First-principles data

V5CrGa2 (I4/mmm) by r2SCAN -> V-3d N(E_F) per eV per V atom 0.74, Cr-3d N(E_F) per eV per Cr atom 0.35, Ga-4s N(E_F) per eV per Ga atom 0.012, Ga-4p N(E_F) per eV per Ga atom 0.058
La6HfO12 (R-3) by r2SCAN -> La-5d N(E_F) per eV per La atom 0.038, La-4f N(E_F) per eV per La atom 0.057, Hf-5d N(E_F) per eV per Hf atom 0.010, O-2p N(E_F) per eV per O atom 0.67
Mg8ZnAl2 (Immm) by r2SCAN -> Zn-3d N(E_F) per eV per Zn atom 0.005, Al-3p N(E_F) per eV per Al atom 0.53
Pd5PtBi2 (Pbam) by r2SCAN -> Pd-4d N(E_F) per eV per Pd atom 0.72, Pt-5d N(E_F) per eV per Pt atom 0.69, Bi-6s N(E_F) per eV per Bi atom 0.068, Bi-6p N(E_F) per eV per Bi atom 1.05
LaPd6Si6 (Ibam) by r2SCAN -> La-5d N(E_F) per eV per La atom 0.42, La-4f N(E_F) per eV per La atom 0.054, Pd-4d N(E_F) per eV per Pd atom 0.16, Si-3p N(E_F) per eV per Si atom 0.20
Hf2AuSb3 (P-4m2) by r2SCAN -> Hf-5d N(E_F) per eV per Hf atom 0.77, Au-5d N(E_F) per eV per Au atom 0.11, Sb-5s N(E_F) per eV per Sb atom 0.012, Sb-5p N(E_F) per eV per Sb atom 0.26
SrPtAuAl2 (P4/nmm) by r2SCAN -> Sr-4d N(E_F) per eV per Sr atom 0.61, Pt-5d N(E_F) per eV per Pt atom 0.24, Au-5d N(E_F) per eV per Au atom 0.097, Al-3p N(E_F) per eV per Al atom 0.61
Pt2HfGe (Cmcm) by r2SCAN -> Pt-5d N(E_F) per eV per Pt atom 0.30, Hf-5d N(E_F) per eV per Hf atom 0.57, Ge-4s N(E_F) per eV per Ge atom 0.020, Ge-4p N(E_F) per eV per Ge atom 0.33
SrAgZnGa2 (I-4m2) by r2SCAN -> Sr-4d N(E_F) per eV per Sr atom 0.55, Ag-4d N(E_F) per eV per Ag atom 0.081, Zn-3d N(E_F) per eV per Zn atom 0.014, Ga-4s N(E_F) per eV per Ga atom 0.049, Ga-4p N(E_F) per eV per Ga atom 0.61
ScHf2Ag (Pmma) by r2SCAN -> Sc-3d N(E_F) per eV per Sc atom 0.98, Hf-5d N(E_F) per eV per Hf atom 0.61, Ag-4d N(E_F) per eV per Ag atom 0.072
ordered Ti2In0.5Ga0.5C (P-6m2) by r2SCAN -> Ti-3d N(E_F) per eV per Ti atom 0.50, In-5s N(E_F) per eV per In atom 0.031, In-5p N(E_F) per eV per In atom 0.10, Ga-4s N(E_F) per eV per Ga atom 0.025, Ga-4p N(E_F) per eV per Ga atom 0.11, C-2p N(E_F) per eV per C atom 0.021
VPd2 (Immm) by r2SCAN -> V-3d N(E_F) per eV per V atom 1.09, Pd-4d N(E_F) per eV per Pd atom 0.27
Y2SnP (R-3m) by r²SCAN+rVV10 -> Y-4d N(E_F) per eV per Y atom 0.40, Sn-5s N(E_F) per eV per Sn atom 0.007, Sn-5p N(E_F) per eV per Sn atom 0.37, P-3p N(E_F) per eV per P atom 0.023
SrCu4Ag (F-43m) by r2SCAN -> Sr-4d N(E_F) per eV per Sr atom 0.97, Cu-3d N(E_F) per eV per Cu atom 0.14, Ag-4d N(E_F) per eV per Ag atom 0.022
Pt5Ga3 (Pbam) by r2SCAN -> Pt-5d N(E_F) per eV per Pt atom 0.26, Ga-4s N(E_F) per eV per Ga atom 0.037, Ga-4p N(E_F) per eV per Ga atom 0.21
BaLaIn6 (Pmm2) by r2SCAN -> Ba-5d N(E_F) per eV per Ba atom 0.44, La-5d N(E_F) per eV per La atom 0.66, La-4f N(E_F) per eV per La atom 0.11, In-5s N(E_F) per eV per In atom 0.054, In-5p N(E_F) per eV per In atom 0.28
Au3In2Sn2 (C2/m) by r2SCAN -> Au-5d N(E_F) per eV per Au atom 0.087, In-5s N(E_F) per eV per In atom 0.14, In-5p N(E_F) per eV per In atom 0.32, Sn-5s N(E_F) per eV per Sn atom 0.073, Sn-5p N(E_F) per eV per Sn atom 0.53
Cr2Pd9Au (P4/mmm) by r2SCAN -> Cr-3d N(E_F) per eV per Cr atom 1.91, Pd-4d N(E_F) per eV per Pd atom 1.29, Au-5d N(E_F) per eV per Au atom 0.35
Cu2MnSb (P4/mmm) by r2SCAN -> Cu-3d N(E_F) per eV per Cu atom 0.12, Mn-3d N(E_F) per eV per Mn atom 0.59, Sb-5s N(E_F) per eV per Sb atom 0.049, Sb-5p N(E_F) per eV per Sb atom 0.41
SrMgCu2Ga2 (P-3m1) by r2SCAN -> Sr-4d N(E_F) per eV per Sr atom 0.49, Cu-3d N(E_F) per eV per Cu atom 0.082, Ga-4s N(E_F) per eV per Ga atom 0.036, Ga-4p N(E_F) per eV per Ga atom 0.54
PbPd2O4 (I41/a) by r2SCAN -> Pb-6s N(E_F) per eV per Pb atom 0.22, Pb-6p N(E_F) per eV per Pb atom 0.020, Pd-4d N(E_F) per eV per Pd atom 0.87, O-2p N(E_F) per eV per O atom 0.24
Ho2FeGa8 (P4/mmm) by r2SCAN -> Ho-5d N(E_F) per eV per Ho atom 0.33, Fe-3d N(E_F) per eV per Fe atom 0.88, Ga-4s N(E_F) per eV per Ga atom 0.060, Ga-4p N(E_F) per eV per Ga atom 0.17
Pd2Au6Sn (P42/mnm) by r2SCAN -> Pd-4d N(E_F) per eV per Pd atom 0.30, Au-5d N(E_F) per eV per Au atom 0.11, Sn-5s N(E_F) per eV per Sn atom 0.10, Sn-5p N(E_F) per eV per Sn atom 0.62
La3PtAg (C2/m) by r2SCAN -> La-5d N(E_F) per eV per La atom 0.91, La-4f N(E_F) per eV per La atom 0.093, Pt-5d N(E_F) per eV per Pt atom 0.12, Ag-4d N(E_F) per eV per Ag atom 0.035
ZrAu2Zn8 (Immm) by r2SCAN -> Zr-4d N(E_F) per eV per Zr atom 1.04, Au-5d N(E_F) per eV per Au atom 0.075, Zn-3d N(E_F) per eV per Zn atom 0.007
CaCu2ZnGa (Imm2) by r2SCAN -> Ca-3d N(E_F) per eV per Ca atom 0.44, Cu-3d N(E_F) per eV per Cu atom 0.10, Zn-3d N(E_F) per eV per Zn atom 0.011, Ga-4s N(E_F) per eV per Ga atom 0.055, Ga-4p N(E_F) per eV per Ga atom 0.73
Sc5Mg3 (Cmmm) by r2SCAN -> Sc-3d N(E_F) per eV per Sc atom 1.34
Sr2Pd6SiSb (C2/m) by r2SCAN -> Sr-4d N(E_F) per eV per Sr atom 0.20, Pd-4d N(E_F) per eV per Pd atom 0.27, Si-3p N(E_F) per eV per Si atom 0.59, Sb-5s N(E_F) per eV per Sb atom 0.029, Sb-5p N(E_F) per eV per Sb atom 0.74
SrY2Pd3 (P4/mmm) by r2SCAN -> Sr-4d N(E_F) per eV per Sr atom 0.59, Y-4d N(E_F) per eV per Y atom 0.72, Pd-4d N(E_F) per eV per Pd atom 0.13
CrFeRu2 (Amm2) by r2SCAN -> Cr-3d N(E_F) per eV per Cr atom 0.88, Fe-3d N(E_F) per eV per Fe atom 0.79, Ru-4d N(E_F) per eV per Ru atom 0.86
WNi9In2 (P4/mmm) by r2SCAN -> W-5d N(E_F) per eV per W atom 0.22, Ni-3d N(E_F) per eV per Ni atom 0.23, In-5s N(E_F) per eV per In atom 0.027, In-5p N(E_F) per eV per In atom 0.16
Y2Co17H3 (R-3m) by r2SCAN -> Y-4d N(E_F) per eV per Y atom 0.36, Co-3d N(E_F) per eV per Co atom 0.84, H-1s N(E_F) per eV per H atom 0.060